Calculated properties

| Formula | Space group | Functional | Remark | Result |
|---|---|---|---|---|
| KZnScCl6 | C2 | DFT (r2SCAN) | - | unit cell volume (Z = 2) 494.2 Å³ |
| Pd7Te4 | P21212 | DFT (r2SCAN) | - | conventional cell volume (Z = 2) 436.9 Å³; volume per atom 19.86 Å³ |
| BYNO | Fm-3m | DFT (PBEsol) | - | volume of the unit cell (40 atoms) 594.7 Å³ |
| Sr3Ni2Cu4P6 | Immm | DFT (r2SCAN) | - | unit cell volume (30 atoms) 502.5 Å³ |
| Hf4FeIr3 | I4/mmm | DFT (r2SCAN) | doubtful | unit-cell volume 273.7 Å³; number of atoms in the cell 16 |
| HfZr3Ir4As4 | P-43m | PET-OMAD-S (machine-learned potential) | - | cell volume 226.7 Å³; number of formula units Z 1; volume per atom 18.89 Å³ |
| GaAl2P3 | I-4m2 | DFT (PBE) | - | unit cell volume 250.8 Å³; number of atoms in the cell 12; volume per atom 20.90 Å³ |
| Hf3SiO8 | P-43m | DFT (r2SCAN) | - | unit cell volume 123.5 Å³; number of formula units Z 1 |
| Ni2ScIn2SnO8 | C2/m | DFT (r2SCAN) | - | volume of the conventional unit cell 345.8 Å³; number of formula units Z 2 |
| Ba6SrMg2 | C2/m | DFT (r2SCAN) | - | unit cell volume 970.9 Å³; number of formula units Z 2; volume per atom 53.94 Å³ |
| CuAu-ordered Ga0.5Al0.5N | - | DFT (LDA) | - | cell volume V 43.54 Å³; number of atoms in the cell 4; volume per atom 10.88 Å³ |
| Mn3Sn3SiO8 | Cmc21 | PBE+U | - | cell volume V (60 atoms) 1183 Å³ |